Simulation summary

PET-OMat-S (machine-learned potential) gives cobalt bismuth sulfide (CoBiS2) (C2/m, No. 12) a cell volume V (8 atoms) of 161.4 Å³.

PBEsol predicts that In4AlSb3P2 (Cm, No. 8) has a unit cell volume of 589.0 Å³ and a number of formula units Z of 2.

HSE06 predicts that calcium titanium oxide (Ca2TiO4) (I4/mmm, No. 139) has a volume of the conventional unit cell of 173.2 Å³, a number of formula units Z of 2 and a volume per atom of 12.37 Å³.

PET-MAD-S 1.6 (machine-learned potential) gives intermetallic TaZn (P4/mmm, No. 123) a unit cell volume (Z = 1) of 31.40 Å³.